Computed values

We ran r2SCAN on BaMg2Ga2N4 [Cm, monoclinic] (remark: signs depend on the cell's orientation) and found that its clamped-ion electro-optic coefficient r31 is -0.94 pm/V, its clamped-ion electro-optic coefficient r62 is 0.98 pm/V, its clamped-ion electro-optic coefficient r33 is 0.74 pm/V, its clamped-ion electro-optic coefficient r53 is -0.91 pm/V, its clamped-ion electro-optic coefficient r11 is -0.70 pm/V and its clamped-ion electro-optic coefficient r21 is 1.00 pm/V.